When the point defect H<sub>i</sub> in SrMgB<sub>2</sub>O<sub>5</sub> in P2<sub>1</sub>/c is calculated with DFT-HSE06, the transition level above valence band (+1/-1) is 3.79 eV and the transition level below conduction band (+1/-1) is 2.83 eV.

We ran PBEsol on HSE06 bands+SOC on GaAl2P2N in Imm2 and found that its electron mobility at 300 K (mean over directions) is 620.5 cm²/(V s) and its hole mobility at 300 K (mean over directions) is 111.4 cm²/(V s).

We ran DFT-r2SCAN on Na<sub>3</sub>Cd<sub>2</sub>Cl<sub>7</sub> in Cmc2<sub>1</sub> and found that its mean Bader basin volume (Na) is 9.8 Å³, its mean Bader basin volume (Cd) is 15.9 Å³ and its mean Bader basin volume (Cl) is 32.4 Å³.

We ran DFT-r2SCAN on Zr4WC5 in R-3m and found that its mean Bader basin volume (Zr) is 11.3 Å³, its mean Bader basin volume (W) is 12.3 Å³ and its mean Bader basin volume (C) is 13.4 Å³.

We ran r2SCAN+rVV10 on glassy Se-Ga-Ge (26 at.% Ga and 12 at.% Ge, balance Se) (remark: a learned potential made the glass; its conductivities tend to be high) and found that its Cahill-Pohl minimum thermal conductivity at 300 K is 0.34 W/(m K), its Cahill-Pohl minimum thermal conductivity at high temperature is 0.35 W/(m K), its longitudinal speed of sound is 2.71 km/s and its transverse speed of sound is 1.53 km/s.

We ran DFT-r2SCAN on the point defect V<sub>B</sub>[0] in Sr<sub>6</sub>YAl(BO<sub>3</sub>)<sub>6</sub> in R-3 (B-rich chemical potentials) and found that its formation energy is 9.09 eV.

When ordered Cd<sub>0.5</sub>Zn<sub>0.5</sub>Te in P-4m2 (ε_[110] = +3%, uniaxial) is calculated with PET-OMAD-S (machine-learned potential), the energy relative to the unstrained cell is 2.738 meV/atom and the uniaxial stress, positive in tension is 0.962 GPa.

When NaBaSeF in P4/nmm is calculated with N12, the lowest optical phonon at the zone centre (negative if imaginary) is 57.59 cm⁻¹, the mean electronic relative permittivity is 4.033 and the long-wavelength refractive index (mean over directions) is 2.008.

We ran DFT (LDA) on CsKSbH in P3m1 and found that its lowest optical phonon at the zone centre (negative if imaginary) is 49.00 cm⁻¹.

We ran DFT-r2SCAN on ZnCd<sub>2</sub>Al<sub>2</sub>Te<sub>6</sub> in P1 and found that its density is 5.060 g/cm³, its mean distance to the nearest neighbour is 2.650 Å, its lattice constant a is 7.663 Å, its lattice constant b is 7.670 Å, its lattice constant c is 8.387 Å and its mean distance from the Te site to its first shell of neighbours is 2.724 Å.

When RuRh2Pt in R-3m is calculated with DFT-r2SCAN, the volume is 14.1 Å³/atom.

When Pnnm PtO2(010) on R-3m MgB9N(01-15) is calculated with r2SCAN+rVV10 with HSE06 band edges, the valence offset (film less substrate) is -0.463 eV and the conduction offset (film less substrate) is -0.703 eV.